Calculated properties

crystal	symmetry	system	functional	remark	polycrystalline transverse sound velocity [km/s]	Debye temperature (elastic) [K]
BaCdSnO4	Pmc21, #26	-	DFT-PBEsol	-	2.453	328.9
Ti2SiCrC4	P3m1, #156	constrained to the Ti2SiMoC4 lattice	DFT-r2SCAN	-	4.357	628.0
CdHgZn2Te3Se	Cm, #8	-	MACE-MPA-0+D3(BJ) (machine-learned potential)	-	1.542	165.9
EuNiZnAl2	I4mm	-	DFT-HSE06	-	2.167	270.4
Ga3AlPBi3	Pmm2, #25	-	DFT-PBEsol	-	1.969	214.2
Ga4PAsSb2	Pmm2, #25	-	DFT-PBEsol	-	2.654	300.9
ZrTi3Co4Si4	I4mm, #107	-	SevenNet-0 (machine-learned potential)	doubtful: it relaxed to a cell whose proportions differ from the given one's by over 8%	2.444	342.9
HfZr2N	Cmmm, #65	-	DFT-PBEsol	-	2.575	331.1